Computed values

orthorhombic K2LiAlP2 (Ibam, No. 72), Al vacancy | DFT-HSE06 (remark: further charges may be stable) | transition level ε(-2/-1) measured from the VBM: 1.09 eV | transition level ε(-2/-1) measured down from the CBM: 1.56 eV | transition level ε(-3/-2) measured from the VBM: 1.40 eV | transition level ε(-3/-2) measured down from the CBM: 1.24 eV
epsilon-Ag2V4O11, W substitutional on vanadium, 4i site at (0.15, 0, 0.15) | r2SCAN with HSE06 band edges (remark: further charges may be stable) | transition level ε(0/+1) measured from the VBM: 1.87 eV | transition level ε(0/+1) measured down from the CBM: 0.03 eV
antiperovskite Na3OCl, Mg substitutional on Na | r2SCAN with HSE06 band edges (remark: further charges may be stable) | transition level ε(0/+1) measured from the VBM: 3.56 eV | transition level ε(0/+1) measured down from the CBM: 0.02 eV
orthorhombic SnTe (Pnma, No. 62), I substitutional on Te | DFT-HSE06 | transition level ε(0/+1) measured from the VBM: 0.47 eV | transition level ε(0/+1) measured down from the CBM: 0.00 eV
monoclinic Sr9Cu2Zn4O14 (C2/m, No. 12), N substitutional on O, 4i site at (0.08, 0, 0.59) | r2SCAN with HSE06 band edges | transition level ε(-1/0) measured from the VBM: 2.06 eV | transition level ε(-1/0) measured down from the CBM: 1.57 eV
monoclinic K3BAs2 (C2/c, No. 15), Se substitutional on As | DFT-HSE06 (remark: further charges may be stable) | transition level ε(0/+1) measured from the VBM: 1.49 eV | transition level ε(0/+1) measured down from the CBM: 0.62 eV | transition level ε(-1/0) measured from the VBM: 2.10 eV | transition level ε(-1/0) measured down from the CBM: 0.00 eV
monoclinic InGaZnO4 (P2/m, No. 10), Li-N pair (Li_Zn–N_O), ordered arrangement of the alloy atoms | DFT-HSE06 (remark: the host may rearrange around Li_Zn–N_O(+6); Li_Zn–N_O(+6) may not be converged; Li_Zn–N_O(+4) has rearranged away from the named sites; Li_Zn–N_O(+4) may not be converged) | transition level ε(+4/+6) measured from the VBM: 0.30 eV | transition level ε(+4/+6) measured down from the CBM: 2.68 eV
hexagonal La2O3, Y-vacancy pair (Y_La–V_La) | DFT-r2SCAN (remark: the host may rearrange around Y_La–v_La(0); the host may rearrange around Y_La–v_La(-1)) | transition level ε(-1/0) measured from the VBM: 0.24 eV
2H-WSe2 (P6_3/mmc, No. 194), Li at an interstitial site | r2SCAN+rVV10 with HSE06 band edges | transition level ε(0/+1) measured from the VBM: 1.45 eV | transition level ε(0/+1) measured down from the CBM: 0.06 eV
orthorhombic Sr2GeO4 (Pna2_1, No. 33), O vacancy, 4a position with (x, y, z) = (0.25, 0.51, 0.36) | DD-RSH-CAM (remark: further charges may be stable) | transition level ε(0/+2) measured from the VBM: 4.53 eV | transition level ε(0/+2) measured down from the CBM: 2.86 eV
orthorhombic P4ON6 (Pnnm, No. 58), N vacancy, Wyckoff site 8h, x = 0.18, y = 0.88, z = 0.3 | DFT-HSE06 (remark: further charges may be stable) | transition level ε(0/+1) measured from the VBM: 2.15 eV | transition level ε(0/+1) measured down from the CBM: 3.87 eV | transition level ε(-1/0) measured from the VBM: 2.64 eV | transition level ε(-1/0) measured down from the CBM: 3.38 eV | transition level ε(-3/-1) measured from the VBM: 5.42 eV | transition level ε(-3/-1) measured down from the CBM: 0.60 eV
Y2OS2 (P21/c), S vacancy, site 4e at 0.42 0.22 0.47 | DFT-HSE06 (remark: further charges may be stable) | transition level ε(+1/+2) measured from the VBM: 2.19 eV | transition level ε(+1/+2) measured down from the CBM: 1.39 eV | transition level ε(0/+1) measured from the VBM: 2.79 eV | transition level ε(0/+1) measured down from the CBM: 0.79 eV